Calculated properties

TiSn3O8 in Immm was studied in HSE06 hybrid DFT, where its average bond length from Ti to its 6 closest atoms equals 1.974 Å.